Computed values

With DFT-r2SCAN, we obtain for Y₂Pt₃InSi₄ (#115) an absorption of a small sphere in water (400 to 700 nm) of 14 μm²/μm³ and an absorption of a small sphere in water (700 to 1350 nm) of 7.8 μm²/μm³.